Pb1 Te2 Zn1 (space group P3m1, no. 156)
functional: PBEsol+D3
remark: doubtful: it includes the strain energy of another functional's geometry
formation energy: -0.17 eV per atom

Cs3AlO3 (space group P21/c)
functional: r²SCAN
formation energy: -2.09 eV per atom

Co2 Sc1 Ti3 (space group Pmc2₁, no. 26)
functional: r²SCAN
formation energy: -0.13 eV per atom

La4 Sr1 Te6 (space group Cmcm, no. 63)
functional: r2SCAN+rVV10
formation energy: -1.85 eV per atom

I2 Pd1 Te1 (space group P2₁/m, no. 11)
functional: rVV10
formation energy: -0.49 eV per atom

S3 Sc2 (space group C2/m, no. 12)
functional: r²SCAN
formation energy: -2.19 eV per atom
measured: S3 Sc2 (Fddd): formation enthalpy = -1171.5 kJ/mol (298 K)

Sc4 Zr1 (space group I4/m, no. 87)
functional: r²SCAN
formation energy: 0.07 eV per atom

Co1 F8 Fe2 (space group C2/m, no. 12)
functional: r2SCAN+U
formation energy: -2.51 eV per atom

TiReTe4 (space group P-3m1)
functional: rev-vdW-DF2
formation energy: -0.21 eV per atom

Se2 Te2 V1 W1 (space group P3m1, no. 156)
functional: rVV10
formation energy: -0.31 eV per atom

Bi1 Cu1 Hf2 N4 (space group Cmcm, no. 63)
functional: PET-OMat-S (machine-learned potential)
formation energy: -0.71 eV per atom

Ga3 La1 Mg4 (space group P4/mmm, no. 123)
functional: MS1
formation energy: -0.34 eV per atom

ScCd2 (space group P6/mmm)
functional: PET-OMAD-S (machine-learned potential)
formation energy: -0.29 eV per atom

Ac1 Na2 S3 Te1 Y1 (space group Pm, no. 6)
functional: rVV10
remark: doubtful: it includes the strain energy of another functional's geometry
formation energy: -1.80 eV per atom

In1 Nd4 S9 Sb1 (space group P4₃2₁2, no. 96)
functional: r2SCAN+D3
formation energy: -1.82 eV per atom

Mg2ZnO3 (space group Immm)
functional: r²SCAN
formation energy: -2.50 eV per atom